Na₄MnNp₃Se₈ in No. 166 was studied in r2SCAN+rVV10, where its magnetic moment equals 0.0 μB per atom.